| Compound | Space group | Theory | Result |
|---|---|---|---|
| BaSr₂LaRh | P4/mmm | r2SCAN | imaginary dielectric function ε_2 (interband only) at 3 eV 6.7; imaginary dielectric function ε_2 (interband only) at 5 eV 2.4 |
| Y₂CoPdAl₄ | Amm2 | r2SCAN | imaginary dielectric function ε_2 (interband only) at 3 eV 11; imaginary dielectric function ε_2 (interband only) at 5 eV 7.8 |
| Sc₂Rh₅B₄ | Fmmm | r2SCAN | imaginary dielectric function ε_2 (interband only) at 0.5 eV 23; imaginary dielectric function ε_2 (interband only) at 0.75 eV 27; imaginary dielectric function ε_2 (interband only) at 1 eV 41; imaginary dielectric function ε_2 (interband only) at 1.25 eV 33; imaginary dielectric function ε_2 (interband only) at 1.5 eV 26; imaginary dielectric function ε_2 (interband only) at 2 eV 22 |
| AgZr₂S₄ | Fd3̄m | r2SCAN | imaginary dielectric function ε_2 (interband only) at 0.5 eV 4.7; imaginary dielectric function ε_2 (interband only) at 0.75 eV 2.4; imaginary dielectric function ε_2 (interband only) at 1 eV 2.9; imaginary dielectric function ε_2 (interband only) at 1.25 eV 2.5; imaginary dielectric function ε_2 (interband only) at 1.5 eV 0.74; imaginary dielectric function ε_2 (interband only) at 2 eV 1.2 |
| Hf₃Co₂ | Immm | r2SCAN | imaginary dielectric function ε_2 (interband only) at 3 eV 15; imaginary dielectric function ε_2 (interband only) at 5 eV 8.8 |
| MoCr2Rh5 | I4/mmm | r2SCAN | imaginary dielectric function ε_2 (interband only) at 3 eV 20; imaginary dielectric function ε_2 (interband only) at 5 eV 7.3 |
| Ca6In5Al | Cmmm | r2SCAN | imaginary dielectric function ε_2 (interband only) at 3 eV 8.3; imaginary dielectric function ε_2 (interband only) at 5 eV 5.3 |
| Ta₃Nb₂W₃ | Immm | r2SCAN | imaginary dielectric function ε_2 (interband only) at 0.5 eV 71; imaginary dielectric function ε_2 (interband only) at 0.75 eV 48; imaginary dielectric function ε_2 (interband only) at 1 eV 21; imaginary dielectric function ε_2 (interband only) at 1.25 eV 17; imaginary dielectric function ε_2 (interband only) at 1.5 eV 18; imaginary dielectric function ε_2 (interband only) at 2 eV 21 |